DFT results

r2SCAN+rVV10 run on monoclinic Ag2Ge3Te4 in C2/m, No. 12 finished: dE_g/dP = -97.8 meV/GPa, calculated volumetric deformation potential of the energy gap = 3.03 eV, modulus of hydrostatic compression = 31.0 GPa
r2SCAN run on InPaV2O8 in I-4 finished: valence band edge splitting ΔE_v between spin channels = 2.56 eV, fully spin-polarised energy range at the bottom of the conduction band = 0.46 eV
r2SCAN run on cubic ordered Mg0.5Zn0.5Ag (111) in Fm-3m, No. 225, terminated by a half layer of Mg over Ag finished: surface energy γ = 1.2 J/m^2
r2SCAN + SOC run on LiSbS2 in C2/c, holes (remark: The undoped crystal's own electrons and holes change the coefficient by 10 μV/K or more up to 10¹⁸ per cm³ at 600 K and up to 10¹⁹ at 900 K, and the second set's often at heavier doping and lower temperature too. Those values hang on the gap, and on giving electrons and holes the same relaxation time. r2SCAN usually makes a gap too narrow. HSE06 gives these bands a gap of 0.92 eV) finished: peak τ-scaled power factor σS²/τ at 600 K under the constraint abs(S) ≥ 100 μV K⁻¹ = 7.1 ×10¹⁰ W/(m K² s), peak τ-scaled power factor σS²/τ at 900 K under the constraint abs(S) ≥ 100 μV K⁻¹ = 15 ×10¹⁰ W/(m K² s)